Calculated properties

With r²SCAN, we obtain for NiRhSe4 [Pca21] a ρ of 7.24 g cm⁻³, a ΔE vs. competing phases of 39 meV per atom, a cohesive energy of the solid of 3.75 eV atom⁻¹ and a total density of states (TDOS) at EF of 0.53 per eV per atom.
With r²SCAN, we obtain for Y2Hf3N4 [P-3m1] a ρ of 10.06 g cm⁻³, a ΔE vs. competing phases of 10 meV per atom, a cohesive energy of the solid of 6.93 eV atom⁻¹ and a total density of states (TDOS) at EF of 0.28 per eV per atom.
With r²SCAN+rVV10, we obtain for monoclinic indium gallium aluminum oxide InGa2AlO6 [P21/c, #14] a ρ of 5.70 g cm⁻³, a ΔE vs. competing phases of 23 meV per atom and a cohesive energy of the solid of 5.33 eV atom⁻¹.
With r²SCAN, we obtain for hexagonal sodium lutetium germanide NaLuGe [P63/mmc, #194] a ρ of 6.88 g cm⁻³, a cohesive energy of the solid of 3.63 eV atom⁻¹ and a total density of states (TDOS) at EF of 0.063 per eV per atom.
With r²SCAN+rVV10, we obtain for orthorhombic barium silver telluride BaAg4Te3 [Cmcm, #63] a ρ of 7.14 g cm⁻³, a ΔE vs. competing phases of 29 meV per atom and a cohesive energy of the solid of 3.38 eV atom⁻¹.
Calculations on tetragonal Y-Ta-Ru-Sn compound YTaRu4Sn2 [I41/amd, #141] with r²SCAN yield a ρ of 11.29 g cm⁻³, a ΔE vs. competing phases of -70 meV per atom and a cohesive energy of the solid of 5.96 eV atom⁻¹.
Calculations on orthorhombic SrGa2As2O7 [Pnma, #62] with r²SCAN yield a ρ of 4.24 g cm⁻³, a ΔE vs. competing phases of 12 meV per atom and a cohesive energy of the solid of 4.76 eV atom⁻¹.
Calculations on triclinic Li4Ni3Pd3Nb2O16 [P1, #1] with r²SCAN+U yield a ρ of 5.44 g cm⁻³ and a ΔE vs. competing phases of 58 meV per atom.